Compound, Space group, System, Functional, Remark, Result
Mn2Sn3O8, "P6_3mc, #186", -, r2SCAN+U, -, ρ_calc 5.92 g/cm3; ΔE vs. competing phases 52 meV atom⁻¹
CaCl2F2, "C2/m, #12", -, r2SCAN+rVV10, -, formation enthalpy -2.54 eV/atom
WMo2Mn, "F-43m, #216", -, PBEsol, -, volume 14.2 Å³/atom
Rb2LiGaSb2, "Ibam, #72", -, r2SCAN+rVV10, -, electric field gradient V_zz at Sb -21.9 ×10²¹ V/m²; asymmetry parameter η of the Sb EFG tensor 0.21; magnitude of the Sb quadrupole coupling constant 287 MHz; frequency of the uppermost Sb NQR line 85.4 MHz
Yb2UTaO6, "C2/m, #12", -, HSE06, -, theoretical E_g (direct) 0.88 eV
Ba2ThRuO6, "C2/m, #12", -, r2SCAN, -, volume 15.5 Å³/atom
ZnGeAsP, "I2_12_12_1, #24", -, r2SCAN+rVV10, -, volume 20.9 Å³/atom
Nb4GaC2P, "P-6m2, #187", -, LDA, -, DOS within ~0.2 eV of E_F 0.378 states/eV per atom
CaCu3MnRu3O12, "R-3, #148", -, HSE06, -, theoretical E_g (direct) 0.44 eV
BaS3(001) [P-42_1m]/SrSiO3(10-1) [C2/c] interface, -, -, r2SCAN+rVV10 with HSE06 band edges, -, valence band step from the substrate to the film 3.08 eV; conduction band step from the substrate to the film -0.927 eV
InGaAs2(100) [P-4m2] [zincblende (110)] with a V5Si3(110) [I4/mcm] overlayer, -, -, r2SCAN+rVV10 with HSE06 band edges, this method failed a lab check: a barrier's change between two metals on one substrate, E_c − E_F at the interface -0.16 eV; E_F − E_v at the interface 0.71 eV
Rb2CaZn3F12, "R-3m, #166", -, r2SCAN, -, Bader partial charge averaged over Rb sites 0.94 e; Bader partial charge averaged over Ca sites 1.70 e; Bader partial charge averaged over Zn sites 1.69 e; Bader partial charge averaged over F sites -0.72 e
C14H10BrNS, "P-1, #2", -, r2SCAN+rVV10, -, E_hull 225 meV atom⁻¹; crystal binding energy relative to isolated atoms 5.19 eV/atom; ρ_calc 1.74 g/cm3
KNaTeO3·3H2O, "P31c, #159", electrons in the conduction band, r2SCAN with spin–orbit coupling, -, Seebeck coefficient at 600 K and a carrier concentration of 1e+18 cm⁻³ -714 μV K⁻¹; Seebeck coefficient at 600 K and a carrier concentration of 1e+19 cm⁻³ -516 μV K⁻¹; Seebeck coefficient at 600 K and a carrier concentration of 1e+20 cm⁻³ -318 μV K⁻¹; Seebeck coefficient at 600 K and a carrier concentration of 1e+21 cm⁻³ -123 μV K⁻¹
Rb3MnCl7, P4/mbm, -, r2SCAN+U+rVV10 shifted to the HSE06 gap, -, theoretical energy difference ΔE (absorption onset minus band gap) 0.05 eV; direct absorption onset at α = 10 μm⁻¹ 2.65 eV; α_dir(589 nm) 3.7 per μm; theoretical maximum power conversion efficiency of a 0.5 μm thick solar cell from direct absorption 23.4 %
W4O4(PO4)5, "Cc, #9", -, r2SCAN+U, -, C46 20.6 GPa